First-principles data

We ran r2SCAN meta-GGA on tetragonal titanium dioxide (TiO2) [I4/mmm, no. 139] and found that its density is 1.77 g/cm³ and its energy above competing phases is 137 meV/atom. In experiments on TiO2 (rutile, P42/mnm), the density is 4.25 g/cm³ (synthetic).